crystal & symmetry & theory & remark & result & experiment \\
\hline
ordered TaW$_{0.5}$Mo$_{0.5}$ & Fm$\bar{3}$m & r²SCAN & - & E$_{hull}$ 11 meV atom⁻¹; cohesive energy per atom 7.52 eV/atom; DOS(E$_F$) 0.72 per eV per atom; band-structure Sommerfeld coefficient γ$_{band}$ 3.38 mJ/(mol K²); density ρ 15.94 g/cm3; formation energy with SOC -0.147 eV/atom & - \\
spinel zinc indate (ZnIn2O4) & - & r2SCAN, harmonic & - & first phonon band gap edge ratio from r2SCAN (upper/lower, 1 when there is no gap) 1.1; ZPVE (r²SCAN) 59.6 meV atom⁻¹; vibrational entropy S$_{vib}$ at 298 K (r2SCAN) 146.3 J/(mol K) & - \\
Au$_2$HfMg & Fm$\bar{3}$m & r²SCAN & - & lowest zone-centre optic mode frequency (negative when imaginary) 68.75 cm-1; direction-averaged CLTE at room temperature 11.75 ppm/°C; overall Grueneisen parameter (T = 300 K) 2.168; isobaric heat capacity C$_p$ at room temperature 99.60 J/(mol K); entropy (298.15 K) 179.24 J/(mol K) & - \\
Y2MnNi2 & Immm & r²SCAN & - & E$_{hull}$ 8 meV atom⁻¹; cohesive energy per atom 4.46 eV/atom; DOS(E$_F$) 0.78 per eV per atom; band-structure Sommerfeld coefficient γ$_{band}$ 9.20 mJ/(mol K²); density ρ 6.17 g/cm3 & - \\
RaCo2CmO5 & P4/mmm & r2SCAN+U & - & DOS(E$_F$) 0.31 per eV per atom; band-structure Sommerfeld coefficient γ$_{band}$ 0.88 ×10⁻⁴ k_B/K per atom; density ρ 9.28 g/cm3; net magnetic moment 0.00 μB per formula unit; formation energy with SOC -2.241 eV/atom & - \\
PtTa$_{14}$ & P4$_2$/mnm & r²SCAN & - & E$_{hull}$ 11 meV atom⁻¹; cohesive energy per atom 7.94 eV/atom; DOS(E$_F$) 0.69 per eV per atom; band-structure Sommerfeld coefficient γ$_{band}$ 24.3 mJ/(mol K²); density ρ 16.64 g/cm3; formation energy with SOC -0.140 eV/atom & - \\
PdSn3 with Au on 4 of 8 Pd sites and In on 7 of 24 Sn sites & - & r²SCAN & - & excess volume relative to the pure elements -4.68 %; formation energy relative to the pure elements -0.232 eV/atom; ΔE vs. competing phases 0.035 eV/atom & - \\
MgTi3Zn4 & Pmmm & r²SCAN & - & E$_{hull}$ 53 meV atom⁻¹; cohesive energy per atom 2.89 eV/atom; DOS(E$_F$) 0.37 per eV per atom; band-structure Sommerfeld coefficient γ$_{band}$ 7.04 mJ/(mol K²); density ρ 5.70 g/cm3 & - \\
BiCZr$_3$ & Cmcm & r²SCAN & - & E$_{hull}$ 0.0 meV atom⁻¹; cohesive energy per atom 6.11 eV/atom; DOS(E$_F$) 0.45 per eV per atom; band-structure Sommerfeld coefficient γ$_{band}$ 5.35 mJ/(mol K²); density ρ 8.42 g/cm3; formation energy with SOC -0.698 eV/atom & - \\
CdK$_2$Pb & Cmcm & r²SCAN & - & molar heat capacity at constant volume at 50 K 67.6 J/(mol K); molar heat capacity at constant volume at 100 K 89.2 J/(mol K); molar heat capacity at constant volume at 200 K 96.8 J/(mol K); molar heat capacity at constant volume at 298 K 98.4 J/(mol K); molar heat capacity at constant volume at 600 K 99.6 J/(mol K); molar heat capacity at constant volume at 1000 K 99.6 J/(mol K) & - \\
AlBa$_2$Ge$_4$Mg$_3$ & P$\bar{4}$m2 & r²SCAN & - & E$_{hull}$ 49 meV atom⁻¹; cohesive energy per atom 3.32 eV/atom; DOS(E$_F$) 0.17 per eV per atom; band-structure Sommerfeld coefficient γ$_{band}$ 3.9 mJ/(mol K²); density ρ 4.57 g/cm3 & - \\
Ti2FeIr2CuGa2 & P-4m2 & r²SCAN & - & E$_{hull}$ 50 meV atom⁻¹; cohesive energy per atom 5.33 eV/atom; DOS(E$_F$) 0.51 per eV per atom; band-structure Sommerfeld coefficient γ$_{band}$ 9.60 mJ/(mol K²); density ρ 11.12 g/cm3; formation energy with SOC -0.591 eV/atom & - \\
amorphous Sb52Se21Te14S13 & - & r2SCAN+rVV10 & a learned potential made the glass & vibrational entropy at 300 K 5.48 k_B per atom; zero-point vibrational energy (ZPVE) 21.7 meV atom⁻¹ & - \\
BiMo$_3$ & Pm$\bar{3}$n & GGA-PBEsol & - & lowest zone-centre optic mode frequency (negative when imaginary) 68.55 cm-1; direction-averaged CLTE at room temperature 8.250 ppm/°C; overall Grueneisen parameter (T = 300 K) 2.251; isobaric heat capacity C$_p$ at room temperature 98.68 J/(mol K); entropy (298.15 K) 140.72 J/(mol K) & - \\
Cu$_2$MnNi & I$\bar{4}$m2 & r²SCAN & - & E$_{hull}$ 65 meV atom⁻¹; cohesive energy per atom 4.00 eV/atom; DOS(E$_F$) 0.36 per eV per atom; band-structure Sommerfeld coefficient γ$_{band}$ 3.40 mJ/(mol K²); density ρ 8.47 g/cm3 & - \\
Ca$_3$PdSr & Pm & r²SCAN & - & E$_{hull}$ 49 meV atom⁻¹; cohesive energy per atom 2.72 eV/atom; DOS(E$_F$) 0.74 per eV per atom; band-structure Sommerfeld coefficient γ$_{band}$ 8.70 mJ/(mol K²); density ρ 2.85 g/cm3 & - \\
CoIn$_4$RhSr$_2$ & Amm2 & r²SCAN & - & E$_{hull}$ 130 meV atom⁻¹; cohesive energy per atom 3.32 eV/atom; DOS(E$_F$) 0.50 per eV per atom; band-structure Sommerfeld coefficient γ$_{band}$ 9.36 mJ/(mol K²); density ρ 6.78 g/cm3 & - \\
Ba2MgAg7 & P-4m2 & r²SCAN & - & E$_{hull}$ 61 meV atom⁻¹; cohesive energy per atom 2.75 eV/atom; DOS(E$_F$) 0.42 per eV per atom; band-structure Sommerfeld coefficient γ$_{band}$ 9.8 mJ/(mol K²); density ρ 6.94 g/cm3 & - \\
ordered Ga$_{0.25}$Al$_{0.75}$Sb & P$\bar{4}$m2 & GGA-PBEsol & - & lowest zone-centre optic mode frequency (negative when imaginary) 52.88 cm-1; direction-averaged CLTE at room temperature 4.635 ppm/°C; overall Grueneisen parameter (T = 300 K) 0.564; isobaric heat capacity C$_p$ at room temperature 46.18 J/(mol K); entropy (298.15 K) 69.28 J/(mol K) & - \\
As$_4$Ni$_2$Pd$_2$Ti$_3$ & Pm & r²SCAN & - & E$_{hull}$ 12 meV atom⁻¹; cohesive energy per atom 4.66 eV/atom; DOS(E$_F$) 0.20 per eV per atom; band-structure Sommerfeld coefficient γ$_{band}$ 5.3 mJ/(mol K²); density ρ 7.51 g/cm3 & - \\
P$_2$Rh$_2$Y & P4/nmm & PBEsol+DMFT & - & electronic specific heat coefficient 6.225 mJ/(mol K²) & - \\
CaPd$_6$U & P4/mmm & r²SCAN & - & E$_{hull}$ 0.0 meV atom⁻¹; cohesive energy per atom 4.68 eV/atom; DOS(E$_F$) 0.32 per eV per atom; band-structure Sommerfeld coefficient γ$_{band}$ 6.00 mJ/(mol K²); density ρ 11.01 g/cm3; formation energy with SOC -0.668 eV/atom & - \\
RhZn$_3$Zr$_2$ & R$\bar{3}$m & r²SCAN & - & E$_{hull}$ 94 meV atom⁻¹; cohesive energy per atom 4.00 eV/atom; DOS(E$_F$) 0.82 per eV per atom; band-structure Sommerfeld coefficient γ$_{band}$ 11.58 mJ/(mol K²); density ρ 8.14 g/cm3 & - \\
AlPd$_5$V & P4/mmm & r²SCAN & - & E$_{hull}$ 50 meV atom⁻¹; cohesive energy per atom 4.57 eV/atom; DOS(E$_F$) 0.35 per eV per atom; band-structure Sommerfeld coefficient γ$_{band}$ 5.88 mJ/(mol K²); density ρ 9.55 g/cm3 & - \\
CuGa2 with Zn on 3 of 7 Cu sites & - & r²SCAN & - & excess volume relative to the pure elements -6.31 %; formation energy relative to the pure elements -0.0135 eV/atom; ΔE vs. competing phases 0.039 eV/atom & - \\
CoCuRu$_6$ & Pm$\bar{3}$ & PBEsol+DMFT & - & electronic specific heat coefficient 51.088 mJ/(mol K²) & - \\
ordered Sr$_{0.5}$Ca$_{0.5}$Zn & P4/mmm & r²SCAN & - & E$_{hull}$ 62 meV atom⁻¹; cohesive energy per atom 1.88 eV/atom; DOS(E$_F$) 0.60 per eV per atom; band-structure Sommerfeld coefficient γ$_{band}$ 2.80 mJ/(mol K²); density ρ 3.99 g/cm3 & - \\
Al$_3$CuY$_2$ & Cm & r²SCAN & - & E$_{hull}$ 32 meV atom⁻¹; cohesive energy per atom 4.32 eV/atom; DOS(E$_F$) 0.48 per eV per atom; band-structure Sommerfeld coefficient γ$_{band}$ 6.84 mJ/(mol K²); density ρ 4.40 g/cm3 & - \\
HfTa2N & P4/nmm & PBEsol+DMFT at 600 K with a fixed double counting & - & magnetic-ion contribution to the states at the poorer edge of the DMFT gap (0 if there is no gap or a wide band sets it) 0.00 %; electronic heat capacity coefficient by DMFT 6.44 mJ/(mol K²) & - \\
HfC (hafnium(IV) carbide) & P6$_3$/mmc & r2SCAN, harmonic & - & first phonon band gap edge ratio from r2SCAN (upper/lower, 1 when there is no gap) 1.44; ZPVE (r²SCAN) 66.5 meV atom⁻¹; vibrational entropy S$_{vib}$ at 298 K (r2SCAN) 40.0 J/(mol K) & HfC (Fm-3m): standard entropy = 41.21 J/(mol K) (298 K) \\
amorphous As19S73Te8 & - & r2SCAN+rVV10 & a learned potential made the glass & vibrational entropy at 300 K 4.17 k_B per atom; zero-point vibrational energy (ZPVE) 38.0 meV atom⁻¹ & - \\
InNb & R$\bar{3}$m & PBEsol+DMFT & - & electronic specific heat coefficient 4.008 mJ/(mol K²) & - \\